Simulation summary

IrCoNiAl3 (P4mm) by LDA (VWN) -> net moment per formula unit 0.17 μB
Pu2Rh2In (P4/mbm) by HISS -> net moment per formula unit 10.26 μB